Computed values

La4 Mn3 Ru1 Si4 (space group P-4m2) was studied in r2SCAN+rVV10, with independent particles, where its film k at 193 nm equals 1.86, its 193 nm refractive index (RI) of the film equals 1.44 and its film thickness required to reach an optical density of 3 at 193 nm equals 59 nm. Within r2SCAN, with independent particles, Nb1 O7 V2 (space group Pa-3) is found to have a film k at 193 nm of 1.05 and a 193 nm refractive index (RI) of the film of 1.54. Ba3 N2 O12 Si6 (space group P-3) was studied in r2SCAN with the gap of HSE06, with independent particles, where its film k at 193 nm equals 0.00 and its 193 nm refractive index (RI) of the film equals 1.91. Al9 Ca1 Fe3 (space group C2/m) was studied in r2SCAN, with independent particles, where its film k at 193 nm equals 2.50 and its 193 nm refractive index (RI) of the film equals 0.96.